When TiCu4S4 [I-42m] is calculated with r²SCAN, the unit cell volume (Z = 2) is 309.2 Å³ and the volume per atom is 17.18 Å³. We ran HSE06 on ZnMg3Na2Rb2As4 [Fmm2] and found that its unit cell volume is 1280 Å³ and its number of formula units Z is 4. We ran r²SCAN on Al11Ni2Ti3 [I4/mmm] and found that its unit cell volume is 469.4 Å³ and its number of formula units Z is 2. We ran LAK on zinc-blende GaN [F-43m] and found that its unit cell volume is 94.25 Å³ and its number of atoms in the cell is 8. We ran PBEsol on Hg3SSe2 [Cmc21] and found that its unit cell volume (Z = 4) is 663.3 Å³ and its volume per atom is 27.64 Å³. We ran Stillinger-Weber (force field) on hexagonal zinc selenide and found that its unit cell volume is 91.12 Å³ and its number of atoms in the cell is 4. We ran BEEF-vdW on pyrite FeS2 [Pa-3] and found that its unit cell volume (12 atoms) is 160.9 Å³. When GeYSbS4 [I-4m2] is calculated with LDA, the unit cell volume (14 atoms) is 308.3 Å³ and the volume per atom is 22.02 Å³. When PaCa2Rb3Se6 [C2/m] is calculated with r²SCAN+rVV10, the unit cell volume (24 atoms) is 742.1 Å³. When NaCoS2 [I4/mcm] is calculated with r²SCAN, the unit cell volume is 298.2 Å³ and the number of formula units Z is 4. When ThCu2Ba2Te5 [C2/m] is calculated with r²SCAN+rVV10, the unit cell volume (Z = 2) is 631.0 Å³. When Al4Te4BrClI2 [P1] is calculated with vdW-DF2, the unit cell volume is 465.9 Å³ and the number of formula units Z is 1. When Ti4Ru3Be [Im-3m] is calculated with PET-OMAD-S (machine-learned potential), the unit cell volume (16 atoms) is 221.6 Å³. When HgMg2O3 [Pmmm] is calculated with PET-OMAD-S (machine-learned potential), the unit cell volume (12 atoms) is 135.7 Å³ and the volume per atom is 11.31 Å³. When Sn4Se3S5 [R3m] is calculated with r²SCAN, the unit cell volume (hexagonal axes) is 901.4 Å³ and the number of formula units Z is 3. When ScGaPAs [R3m] is calculated with PET-OMAD-S (machine-learned potential), the unit cell volume (hexagonal axes, 12 atoms) is 289.1 Å³ and the volume per atom is 24.10 Å³.